Task: estimate the GFN1-xTB (tight binding) result for a neutral Mo vacancy (next to 6 S) in NbMo3S7Se in Cm (24-atom cell) (remark: doubtful: the cell, or its vacuum, may be too small for this result).
Answer: N(E) within ~0.4 eV of E_F 0.283 states/eV per atom

Q: What does DFT-r2SCAN give for Li2Na3O5Sb in C2/m, #12?
A: The energy above the ground-state hull is 49 meV atom⁻¹, the cohesion energy is 3.92 eV/atom, the ρ_calc is 3.65 g/cm³ and the spin-orbit-corrected formation energy per atom is -1.818 eV/atom.

Q: What does DFT-r2SCAN give for CsRbBi2O4 (cesium rubidium bismuth oxide) in C2, #5?
A: The electron DOS effective mass is 1.5 m0, the conduction-band effective DOS at 300 K is 4.4e+19 cm⁻³, the energy separation to the next conduction band is 0.93 eV, the m_h* is 2.4 m0, the m_dh* is 3.3 m0 and the effective density of states in the valence band at 300 K is 1.5e+20 cm⁻³.

Q: What does MVS give for CaPbHf2O6 (calcium lead hafnium oxide) in Imm2, #44?
A: The m_e* is 0.52 m0.

Task: estimate the DFT-r2SCAN result for B2 TlTm.
Answer: Im ε_inter at ħω = 0.5 eV 17, Im ε_inter at ħω = 0.75 eV 35, Im ε_inter at ħω = 1 eV 47, Im ε_inter at ħω = 1.25 eV 37, Im ε_inter at ħω = 1.5 eV 28 and Im ε_inter at ħω = 2 eV 25

Q: What does GFN1-xTB (tight binding) give for titanium(II) sulfide (TiS) in P-6m2, #187 (sheared by +0.75% between the [1-100] and [0001] axes)?
A: The lowest zone-center optical phonon frequency (negative if imaginary) is 239.8 cm-1.

Task: estimate the r2SCAN+rVV10 result for neutral V_P in CdInPS in R3m, #160 (P-rich).
Answer: defect formation enthalpy ΔH_f 3.0 eV

Task: estimate the r2SCAN+rVV10 result for EuCuCmTe3 in Cmcm, #63.
Answer: energy above the ground-state hull 0.0 meV atom⁻¹, cohesion energy 4.36 eV/atom, ρ_calc 7.97 g/cm³, total magnetization 7 μB per formula unit and spin-orbit-corrected formation energy per atom -1.315 eV/atom